DFT results

formula	symmetry	theory	result
Fr$_{2}$LiGaF$_{6}$	P$\bar{3}$m1, no. 164	r2SCAN shifted to the HSE06 gap	refractive index at long wavelengths 1.52; electronic permittivity 2.30; refractive index at 589 nm 1.52; birefringence at long wavelengths 0.002; birefringence at 589 nm 0.002; Abbe number 90
K2BaThO4	P2/m	r2SCAN shifted to the HSE06 gap	refractive index at long wavelengths 1.81; electronic permittivity 3.29; refractive index at 589 nm 1.85; birefringence at long wavelengths 0.096; birefringence at 589 nm 0.105; Abbe number 36
CaFe$_{3}$N$_{3}$	P2$_{1}$/m, no. 11	r2SCAN shifted to the HSE06 gap	refractive index at long wavelengths 4.06; electronic permittivity 16.5; refractive index at 589 nm 3.91; birefringence at long wavelengths 1.292; birefringence at 589 nm 1.335; onset of direct absorption at 1 per μm 1.19 eV
thulium(III) sulfide	Pnma, no. 62	r2SCAN shifted to the HSE06 gap	refractive index at long wavelengths 2.66; electronic permittivity 7.05; refractive index at 589 nm 2.93; birefringence at long wavelengths 0.067; birefringence at 589 nm 0.128; onset of direct absorption at 1 per μm 2.10 eV